{"compound": "Th2SnPo", "space_group": "R-3m, no. 166", "method": "anisotropic Eliashberg theory in r2SCAN", "superconducting temperature by anisotropic Eliashberg theory in r2SCAN [K]": 0.0}
{"compound": "hexagonal hafnium diboride", "method": "DFT (PBE)", "density of states within about 0.4 eV of the Fermi level [states/eV per atom]": 0.093}
{"compound": "beryllium telluride (BeTe)", "space_group": "F-43m, no. 216", "system": "+1% axial strain in the [111] direction", "method": "CHGNet 0.3.0 (machine-learned potential)", "volume [Å³/atom]": 22.6}
{"compound": "Rh2Pt5B", "space_group": "P3m1, no. 156", "method": "r2SCAN meta-GGA", "density [g/cm³]": 17.84, "energy above competing phases [meV/atom]": 9, "cohesive energy [eV/atom]": 5.80, "states at Fermi level [per eV per atom]": 1.36}
{"compound": "carbon dioxide (CO2)", "space_group": "Cmce, no. 64", "method": "HSE06 hybrid DFT", "theoretical least direct gap [eV]": 9.05}
{"compound": "calomel (mercurous chloride)", "method": "rev-vdW-DF2", "net moment [μB/atom]": 0.00}
{"compound": "CaLaSi4", "space_group": "P6/mmm, no. 191", "method": "isotropic Eliashberg theory in PBEsol", "superconducting temperature by isotropic Eliashberg theory [K]": 3.5}
{"compound": "Y3Au4In2", "space_group": "Amm2", "method": "r2SCAN meta-GGA", "volume [Å³/atom]": 22.3}
{"compound": "Pt5GaP", "space_group": "P4/mmm, no. 123", "method": "DFT-LDA", "density of states within about 0.2 eV of the Fermi level [states/eV per atom]": 0.150}
{"compound": "LuHf2TaO8", "space_group": "P2/c", "method": "r2SCAN meta-GGA", "density [g/cm³]": 10.13, "cohesive energy [eV/atom]": 7.60}
{"compound": "B2 TaMo", "method": "r2SCAN meta-GGA", "density of states within about 0.2 eV of the Fermi level [states/eV per atom]": 0.607, "mean Fermi velocity [10⁵ m/s]": 7.717, "Drude plasma energy (mean over directions) [eV]": 8.040, "resistivity times mean free path, ρλ (mean over directions) [10⁻¹⁶ Ω m²]": 6.924}
{"compound": "CaCl2", "space_group": "Fm-3m", "method": "DFT (PBE)", "static permittivity": 11.0, "lab value": "CaCl2 (deformed rutile, Pnnm): static permittivity 10.5"}